First-principles data

Na2CrF8 (space group C2/m) | DFT (r2SCAN) | hole effective mass along the b axis: 10 m_e
AgCuS (space group Fddd, orthorhombic) | DFT (r2SCAN) | hole effective mass along the b axis: 0.83 m_e | hole eff. mass (a direction): 0.86 m_e | hole effective mass along [001]: 1.1 m_e
Ca<sub>7</sub>SnN<sub>6</sub> (space group Ibam, orthorhombic) | DFT (r2SCAN) | hole eff. mass (a direction): 2.2 m_e | hole effective mass along [001]: 2.8 m_e | hole effective mass along the b axis: 19 m_e
Ag2Mn(BO3)2 (space group R-3) | r2SCAN+U | in-plane (ab) hole effective mass: 3.6 m_e | hole effective mass along [001]: 6.9 m_e